{"compound": "Mn2TiO6", "space_group": "C2/m", "method": "r²SCAN+U", "magnetic moment [μB per formula unit]": 0.00}